Computed values

With r²SCAN with HSE06's opening, we obtain for a-SiO2/largely crystalline HfO2 with a layer of (Lu,Rb)Ox, Lu:Rb = 75:25 (remark: a learned potential made the glass) a computed electronic band gap of the slab model of 4.808 eV. With SevenNet-0 (machine-learned potential), we obtain for Nb3VW2 in P4/mmm, tetragonal a mean atomic volume of 16.7 A^3/atom. With DFT-PBEsol, we obtain for InMo3 in Pm-3n, cubic a bulk elastic modulus of 228 GPa. Calculations on CGeSi3 in R-3m, rhombohedral with hybrid DFT (HSE06) (remark: doubtful: it includes the strain energy of another functional's geometry) yield a ΔHf of 0.42 eV/atom. Calculations on zinc metagermanate in Pnma, orthorhombic (T/K = 300) with DFT (r2SCAN) yield a single-grain lattice thermal conductivity κl (a axis, 100 nm grain) of 5.2 W/(m K), a lattice thermal conductivity κL of an individual 100 nm crystallite along the b axis of 4.9 W/(m K) and a lattice contribution to the thermal conductivity along c within one grain of size 100 nm of 4.6 W/(m K). Calculations on BaF6Pb2 in P-3m1, trigonal with r²SCAN+rVV10 yield a net spin moment of 0.00 Bohr magnetons per atom. Calculations on Mg2NiO4 in Imma, orthorhombic with PET-OMAD-S (machine-learned potential) yield a bulk elastic modulus of 151 GPa. With DFT (r2SCAN), we obtain for As4Ca3Ni4 in Immm, orthorhombic a stiffness matrix element C44 of 43.7 GPa, a stiffness matrix element C55 of 43.2 GPa and a stiffness matrix element C66 of 36.3 GPa. Calculations on Ge2IrZr2 in P4/mbm, tetragonal with DFT (r2SCAN) yield a reflectance at 450 nm of 46 %, a reflectance at 550 nm of 48 %, a reflectance at 633 nm of 48 % and a reflectance at 650 nm of 50 %. Calculations on CuNi2W in P4/mmm, tetragonal with DFT (r2SCAN) yield a dip position in the reflection spectrum of 460 nm and a reflectance at the dip minimum of 51 %. With r²SCAN+rVV10, we obtain for CsGeScTe3 in P21/m, monoclinic a mean net atomic charge of Cs from Bader analysis of 0.77 e, a mean net atomic charge of Sc from Bader analysis of 1.70 e, a mean net atomic charge of Ge from Bader analysis of 0.33 e and a mean net atomic charge of Te from Bader analysis of -0.93 e. With r²SCAN+rVV10, we obtain for Cl8Rb6Sn in R-3, rhombohedral an energy separation between the two highest valence bands of 1.12 eV. Calculations on the ZnTe(001)/TiPt8 interface with r²SCAN with HSE06 band edges (remark: this method failed its lab check) yield an n-type SBH of 1.47 eV and a p-type SBH of 0.49 eV. Calculations on Ir3CuZn4 in Pmmm with DFT (r2SCAN) yield a crystallographic density Dx of 13.98 g/cm^3 and a nearest-neighbor distance averaged over all atoms of 2.585 Å. Calculations on AlFeO6Y2 in P21/c, monoclinic (T/K = 300) with r²SCAN+U yield a phonon frequency at which cumulative κ_lat reaches 50% of the total of 72 cm-1 and a phonon frequency at which cumulative κ_lat reaches 90% of the total of 214 cm-1. Calculations on AgNiRhW in P4mm, tetragonal with PET-OMat-S (machine-learned potential) (remark: without LO-TO splitting) yield a maximum zone-center phonon frequency (no LO-TO splitting) of 224 cm-1.